Simulation summary

Within r2SCAN's bands and phonons, by Fröhlich's formula, rock-salt SrO [Fm-3m] is found to have a Fröhlich polaron coupling constant for the carrier type with stronger coupling, using phonons from r2SCAN of 4.3.